When the P6₃/mmc Pr (0001)/C2/m Zn₂V₂O₇ (021) interface is calculated with r²SCAN+rVV10, the shortest distance across is 2.30 Å and the interface dipole is -2.27 eV.